Calculated properties

At the isotropic Eliashberg theory in r2SCAN level, Sc4GaS3 (I4/mmm) shows a r2SCAN superconducting transition temperature from isotropic Eliashberg theory including any spin-orbit correction of 0.0 K.

At the r2SCAN+rVV10 level, CuS2F (C2221) shows an average QTAIM charge of Cu of 0.91 e, an average QTAIM charge of S of -0.08 e and an average QTAIM charge of F of -0.74 e.

According to r2SCAN+rVV10, melt-quenched amorphous In2O3–Ga2O3–SiO2 (64.5 mol% In2O3, 17.3 mol% Ga2O3, 18.2 mol% SiO2) (remark: a learned potential made the glass) has an isochoric specific heat capacity from harmonic phonons at 100 K of 0.176 J g⁻¹ K⁻¹, an isochoric specific heat capacity from harmonic phonons at 150 K of 0.255 J g⁻¹ K⁻¹, an isochoric specific heat capacity from harmonic phonons at 200 K of 0.316 J g⁻¹ K⁻¹, an isochoric specific heat capacity from harmonic phonons at 250 K of 0.362 J g⁻¹ K⁻¹, an isochoric specific heat capacity from harmonic phonons at 300 K of 0.396 J g⁻¹ K⁻¹ and an isochoric specific heat capacity from harmonic phonons at 400 K of 0.440 J g⁻¹ K⁻¹.

According to r2SCAN, HfPdCuZn (F-43m) has an ε2^inter(0.5 eV) of 84, an ε2^inter(0.75 eV) of 57, an ε2^inter(1 eV) of 33, an ε2^inter(1.25 eV) of 20, an ε2^inter(1.5 eV) of 13 and an ε2^inter(2 eV) of 7.1.

At the r2SCAN level, LaFeO3 (Imma) shows a calculated Eg^dir of 1.661 eV.

According to PET-OMat (a learned potential that was trained on PBE), at its own relaxed structure and not DFT's, FeB-type YNi (Pnma) has a formation energy from the elements of -0.44 eV/atom.

At the r2SCAN level, BaHgO2 (R-3m) shows a formation energy relative to the convex hull of 0.0 meV atom⁻¹, an E_coh of 3.82 eV/atom, a mass per unit volume of 6.44 g/cm3 and a ΔEf with SOC of -1.792 eV/atom.

According to r2SCAN+rVV10, NaLa2BiTeSe (0001) (P-3m1) (remark: may be polar) has a γ_surf of 0.79 J/m².

At the r2SCAN level, Ba2Ca2Ni3C5 (C2/m) shows an αs (opaque sample) of 63 %, a visible light transmittance of a 10 nm film of 47 %, a spectral width of the hyperbolic regime of 0.00 eV and an average imaginary part of the interband relative permittivity (800–2500 nm) of 14.

According to r2SCAN, CaMg4Sn5 (P4/mmm) has a R(450 nm) of 59 %, a R(550 nm) of 69 %, a R(633 nm) of 87 % and a R(650 nm) of 88 %.

According to PET-OMat-S (machine-learned potential), Ni5Al6 (Immm) has a V/N of 12.8 A^3/atom.

At the r2SCAN level, a dilute Mn solute in ZrRh (Pnma) (remark: it replaces Rh; with a chemical potential of -1.72 eV for the replaced atom) shows a solution energy relative to the elemental solute of 0.42 eV.